DFT results

Calculations on tetragonal Al4PAs3 (P-4m2, tetragonal) with DFT-r2SCAN yield a volume of the unit cell (8 atoms) of 178.2 Å³. Calculations on rhombohedral BiIn3S2Te4 (R3m, rhombohedral) with DFT (LDA) yield a volume of the unit cell (hexagonal axes, 30 atoms) of 822.7 Å³ and a volume per atom of 27.42 Å³. With r2SCAN+D3(BJ), we obtain for triclinic Ga2SnSi3O11 (P1, triclinic) a volume of the unit cell of 229.3 Å³ and a number of atoms in the cell of 17. With DFT-PBEsol, we obtain for tetragonal iridium oxide (IrO2) (P4_2/mnm, tetragonal) a volume of the unit cell (6 atoms) of 63.65 Å³. With DFT-r2SCAN, we obtain for orthorhombic tantalum platinum germanide (Ta4Pt5Ge5) (P2_12_12_1, orthorhombic) a volume of the unit cell (56 atoms) of 934.1 Å³. Calculations on triclinic manganese chromium iodide (MnCrI4) (P-1, triclinic) with r2SCAN+U yield a volume of the unit cell (6 atoms) of 215.8 Å³. Calculations on Mn4Zn3GaPb4 (Amm2) with PET-OMat-S (machine-learned potential) (remark: not the ground state) yield a volume of the unit cell of 469.0 Å³ and a number of atoms in the cell of 24. With DFT-r2SCAN, we obtain for FeCo2Ga (Fm-3m) a volume of the unit cell (16 atoms) of 182.1 Å³. With DFT-PBEsol, we obtain for tetragonal intermetallic CuAl3 (P4/mmm, tetragonal) a volume of the unit cell of 58.77 Å³, a number of formula units Z of 1 and a volume per atom of 14.69 Å³. Calculations on tetragonal MgGeO2 (P4mm, tetragonal) with rev-vdW-DF2 yield a volume of the unit cell of 62.16 Å³ and a number of formula units Z of 1. Calculations on orthorhombic aluminum germanide (AlGe) (Pmma, orthorhombic) with DFT-r2SCAN yield a volume of the unit cell of 316.0 Å³ and a number of atoms in the cell of 16. With DFT-r2SCAN, we obtain for BaSr2F8 (Immm) a volume of the unit cell of 324.7 Å³, a number of formula units Z of 2 and a volume per atom of 14.76 Å³. With DFT-HSE06, we obtain for Sr5CaMg2Ag4 (I4/mmm) a volume of the unit cell (24 atoms) of 775.4 Å³. Calculations on hexagonal rubidium cadmium zinc phosphide (Rb2CdZnP2) (P-6m2, hexagonal) with PBEsol0 yield a volume of the unit cell of 164.8 Å³ and a number of formula units Z of 1. Calculations on hexagonal magnesium silver aluminum silicide (Mg3AgAl3Si2) (P-62m, hexagonal) with DFT-r2SCAN yield a volume of the unit cell (9 atoms) of 159.0 Å³ and a volume per atom of 17.67 Å³. Calculations on Pd5Ni4 (Immm) with SevenNet-0 (machine-learned potential) yield a volume of the unit cell (18 atoms) of 243.1 Å³. Calculations on SrCaF4 (Cmmm) with r2SCAN+SOC yield a volume of the unit cell (12 atoms) of 211.2 Å³. Calculations on monoclinic Li2PbGeS4 (C2/m, monoclinic) with PET-OMat-S (machine-learned potential) yield a volume of the unit cell of 333.7 Å³, a number of atoms in the cell of 16 and a volume per atom of 20.86 Å³. With r2SCAN+rVV10, we obtain for orthorhombic titanium tin sulfide (TiSnS3) (Pnma, orthorhombic) a volume of the unit cell (Z = 4) of 429.4 Å³. Calculations on trigonal Al3PAs2 (P3m1, trigonal) with MACE-MPA-0 (machine-learned potential) yield a volume of the unit cell (6 atoms) of 134.5 Å³ and a volume per atom of 22.42 Å³. Calculations on TiPt2Ge3 (Pm) with DFT-r2SCAN yield a volume of the unit cell of 101.6 Å³ and a number of formula units Z of 1. Calculations on tetragonal magnesium telluride (MgTe3) (P-42_1m, tetragonal) with rVV10 yield a volume of the unit cell of 282.1 Å³ and a number of formula units Z of 2. With DFT-PBEsol, we obtain for tetragonal magnesium lanthanum silver silicide (MgLaAgSi2) (I-4m2, tetragonal) a volume of the unit cell (10 atoms) of 197.8 Å³. Calculations on orthorhombic intermetallic CaCu2 (Imma, orthorhombic) with DFT-PBE yield a volume of the unit cell (12 atoms) of 225.6 Å³.